{"compound": "cubic AgNi3N", "space_group": "Pm-3m", "system": "(001) biaxial strain, ε∥ = +3%, ε⊥ = 0", "method": "TM", "average DOS within approximately ±0.2 eV of the Fermi level [states/eV per atom]": 0.926, "DOS spin polarization near EF [%]": -34.41, "maximum atom-resolved spin moment [Bohr magnetons]": 0.306, "strain energy per atom [meV atom⁻¹]": 26.68, "mean biaxial stress (tension positive) [GPa]": 12.25}
{"compound": "2H-MoS2", "space_group": "P63/mmc", "system": "chlorine–vacancy complex (Cl_{S}–V_{S})", "method": "HSE06", "remark": "shallow levels aren't counted", "min. stable charge state [e]": -1}
{"compound": "Sc5O2", "space_group": "C2/c", "system": "(510) surface", "method": "RPBE", "remark": "on (510), next to Sc", "activation barrier Ea for NH3(ads) dissociation calculated with the RPBE functional [eV]": 0.56, "ETS for NH3 dissociation in RPBE [eV]": -0.086, "DFT-RPBE energy of side-by-side NH3 dissociation products [eV]": -2.68}
{"compound": "Sn3Te2S10", "space_group": "C2/m", "method": "r2SCAN+rVV10", "mass per unit volume [g/cm3]": 4.32, "atomization energy per atom [eV per atom]": 3.35}